Calculated properties

At the HSE06 hybrid DFT level, Ca₂Ga₂TeO₈ in C2/m shows a calculated min. direct gap of 4.40 eV and a calculated band gap including spin-orbit coupling of 4.22 eV.
At the B3LYP level, alpha-Mg₃Bi₂ shows a calculated min. direct gap of 0.57 eV.